First-principles data

1. aluminum antimonide (AlSb) in P4₂/mnm, #136, holes: HSE06 with spin–orbit coupling thermoelectric power (TEP) at 900 K with doping of 1e+18 per cubic centimetre 578 μV/K, thermoelectric power (TEP) at 900 K with doping of 1e+19 per cubic centimetre 386 μV/K, thermoelectric power (TEP) at 900 K with doping of 1e+20 per cubic centimetre 208 μV/K, thermoelectric power (TEP) at 900 K with doping of 1e+21 per cubic centimetre 83 μV/K
2. InP₄N₇ in Pmn2₁, #31, holes: HSE06 with spin–orbit coupling thermoelectric power (TEP) at 900 K with doping of 1e+18 per cubic centimetre 774 μV/K, thermoelectric power (TEP) at 900 K with doping of 1e+19 per cubic centimetre 575 μV/K, thermoelectric power (TEP) at 900 K with doping of 1e+20 per cubic centimetre 377 μV/K, thermoelectric power (TEP) at 900 K with doping of 1e+21 per cubic centimetre 182 μV/K